Simulation summary

| formula | space group | theory | magnetic moment per atom [μB/atom] |
|---|---|---|---|
| rhombohedral Bi₂Te₃ | R-3m, no. 166 | optB86b-vdW | 0.00 |
| Sn₂RbSb₂ | R-3m, no. 166 | r²SCAN+rVV10 | 0.00 |
| Ba2Ga2H9F | R3 | DFT (r2SCAN) | 0.00 |
| CuPbBr₃ | Cmcm, no. 63 | r²SCAN+rVV10 | 0.00 |
| Tl₂TeO₄ | C2/c, no. 15 | DFT (r2SCAN) | 0.00 |
| TaGdB₃ | P2₁/m, no. 11 | DFT-PBE | 0.00 |
| ClF₅ | I4, no. 79 | DFT (r2SCAN) | 0.00 |
| Zn₄RbAs₃ | P4/mmm, no. 123 | r²SCAN+rVV10 | 0.00 |